First-principles data

Formula  Space group  Theory  Result  measured
ZrAg5  P4/mmm, No. 123  r2SCAN  energy above the convex hull 47 meV/atom; cohesion energy 3.33 eV atom⁻¹; D(E_F) 0.48 per eV per atom; γ_bare 6.84 mJ/(mol K²); mass per unit volume 9.64 g/cm^3  -
Au14SnAs  Amm2, No. 38  r2SCAN  energy above the convex hull 84 meV/atom; cohesion energy 3.32 eV atom⁻¹; D(E_F) 0.27 per eV per atom; γ_bare 10.2 mJ/(mol K²); mass per unit volume 17.03 g/cm^3; heat of formation with spin-orbit effects included 0.068 eV atom⁻¹  -
Ca2NiRh3Si4  P-4m2, No. 115  r2SCAN  energy above the convex hull 108 meV/atom; cohesion energy 5.22 eV atom⁻¹; D(E_F) 0.59 per eV per atom; γ_bare 13.8 mJ/(mol K²); mass per unit volume 5.71 g/cm^3  -
CaMg2Pt2  I4/mmm, No. 139  r2SCAN  energy above the convex hull 43 meV/atom; cohesion energy 4.22 eV atom⁻¹; D(E_F) 0.34 per eV per atom; γ_bare 4.00 mJ/(mol K²); mass per unit volume 7.77 g/cm^3; heat of formation with spin-orbit effects included -0.806 eV atom⁻¹  -
Y5AgAu2  I4/mcm, No. 140  r2SCAN  energy above the convex hull 65 meV/atom; cohesion energy 4.34 eV atom⁻¹; D(E_F) 0.91 per eV per atom; γ_bare 17.12 mJ/(mol K²); mass per unit volume 7.48 g/cm^3; heat of formation with spin-orbit effects included -0.576 eV atom⁻¹  -
CaMg2In2  I4/mmm, No. 139  r2SCAN  energy above the convex hull 30 meV/atom; cohesion energy 2.39 eV atom⁻¹; D(E_F) 0.42 per eV per atom; γ_bare 5.00 mJ/(mol K²); mass per unit volume 3.98 g/cm^3  -
Ti5Fe4Co  P4/mmm  r2SCAN  energy above the convex hull 10 meV/atom; cohesion energy 4.94 eV atom⁻¹; D(E_F) 0.42 per eV per atom; γ_bare 10.0 mJ/(mol K²); mass per unit volume 6.69 g/cm^3  -
YNi2Te3  P21/m, No. 11  r2SCAN  energy above the convex hull 144 meV/atom; cohesion energy 4.04 eV atom⁻¹; D(E_F) 0.77 per eV per atom; γ_bare 10.86 mJ/(mol K²); mass per unit volume 6.55 g/cm^3; heat of formation with spin-orbit effects included -0.658 eV atom⁻¹  -
LaAu3Ga2  C2/m, No. 12  r2SCAN  energy above the convex hull 12 meV/atom; cohesion energy 3.96 eV atom⁻¹; D(E_F) 0.43 per eV per atom; γ_bare 6.06 mJ/(mol K²); mass per unit volume 11.77 g/cm^3; heat of formation with spin-orbit effects included -0.662 eV atom⁻¹  -
MnRhPd6  C2/m, No. 12  r2SCAN  energy above the convex hull 58 meV/atom; cohesion energy 4.30 eV atom⁻¹; D(E_F) 0.97 per eV per atom; γ_bare 18.24 mJ/(mol K²); mass per unit volume 11.16 g/cm^3  -
IrPtGe2  P21/m, No. 11  r2SCAN  energy above the convex hull 0.0 meV/atom; cohesion energy 5.60 eV atom⁻¹; D(E_F) 0.14 per eV per atom; γ_bare 1.32 mJ/(mol K²); mass per unit volume 13.86 g/cm^3; heat of formation with spin-orbit effects included -0.425 eV atom⁻¹  -
WRu4Ga3  R-3m, No. 166  r2SCAN  energy above the convex hull 0.0 meV/atom; cohesion energy 5.55 eV atom⁻¹; D(E_F) 0.31 per eV per atom; γ_bare 5.76 mJ/(mol K²); mass per unit volume 11.95 g/cm^3; heat of formation with spin-orbit effects included -0.333 eV atom⁻¹  -
RhCu2  Cm, No. 8  r2SCAN  energy above the convex hull 46 meV/atom; cohesion energy 4.36 eV atom⁻¹; D(E_F) 0.53 per eV per atom; γ_bare 3.72 mJ/(mol K²); mass per unit volume 10.24 g/cm^3  -
Ag2Se  P212121  r2SCAN  energy above the convex hull 0.0 meV/atom; cohesion energy 2.89 eV atom⁻¹; D(E_F) 0.017 per eV per atom; γ_bare 0.12 mJ/(mol K²); mass per unit volume 8.11 g/cm^3  cohesive energy 2.91 eV per atom (heats of formation), density 8.2 g/cm³ (orthorhombic)
Ti3Pt2Ga3  P-62m, No. 189  r2SCAN  energy above the convex hull 84 meV/atom; cohesion energy 4.97 eV atom⁻¹; D(E_F) 0.40 per eV per atom; γ_bare 7.52 mJ/(mol K²); mass per unit volume 9.63 g/cm^3; heat of formation with spin-orbit effects included -0.725 eV atom⁻¹  -
CaFeNb2N4  Cmcm  r2SCAN  energy above the convex hull 34 meV/atom; cohesion energy 5.91 eV atom⁻¹; D(E_F) 0.19 per eV per atom; γ_bare 3.52 mJ/(mol K²); mass per unit volume 6.20 g/cm^3  -
YNiZn4  Pmma, No. 51  r2SCAN  energy above the convex hull 47 meV/atom; cohesion energy 2.78 eV atom⁻¹; D(E_F) 0.46 per eV per atom; γ_bare 6.54 mJ/(mol K²); mass per unit volume 7.00 g/cm^3  -
Hf2AsN  P63/mmc, No. 194  r2SCAN  energy above the convex hull 118 meV/atom; cohesion energy 6.51 eV atom⁻¹; D(E_F) 0.14 per eV per atom; γ_bare 1.36 mJ/(mol K²); mass per unit volume 12.15 g/cm^3; heat of formation with spin-orbit effects included -1.414 eV atom⁻¹  -
Ba5Sr4Ca4  Cm, No. 8  r2SCAN  energy above the convex hull 13 meV/atom; cohesion energy 1.98 eV atom⁻¹; D(E_F) 0.70 per eV per atom; γ_bare 21.4 mJ/(mol K²); mass per unit volume 2.73 g/cm^3  -
CaNi2Ga2  I4/mmm, No. 139  r2SCAN  energy above the convex hull 52 meV/atom; cohesion energy 3.86 eV atom⁻¹; D(E_F) 0.48 per eV per atom; γ_bare 5.60 mJ/(mol K²); mass per unit volume 5.96 g/cm^3  -
LaMg2Bi3  Pmc21, No. 26  r2SCAN+rVV10  energy above the convex hull 99 meV/atom; cohesion energy 3.10 eV atom⁻¹; D(E_F) 0.11 per eV per atom; γ_bare 1.56 mJ/(mol K²); mass per unit volume 7.50 g/cm^3; heat of formation with spin-orbit effects included -0.512 eV atom⁻¹  -
Y2CuGa  P21/m, No. 11  r2SCAN  energy above the convex hull 29 meV/atom; cohesion energy 4.22 eV atom⁻¹; D(E_F) 0.57 per eV per atom; γ_bare 5.40 mJ/(mol K²); mass per unit volume 5.66 g/cm^3  -
V3NiP2  Pmc21, No. 26  r2SCAN  energy above the convex hull 53 meV/atom; cohesion energy 5.04 eV atom⁻¹; D(E_F) 0.62 per eV per atom; γ_bare 8.76 mJ/(mol K²); mass per unit volume 6.22 g/cm^3  -
MnTa3S8  P63mc, No. 186  r2SCAN  energy above the convex hull 27 meV/atom; cohesion energy 5.30 eV atom⁻¹; D(E_F) 0.29 per eV per atom; γ_bare 8.2 mJ/(mol K²); mass per unit volume 5.82 g/cm^3; heat of formation with spin-orbit effects included -1.073 eV atom⁻¹  -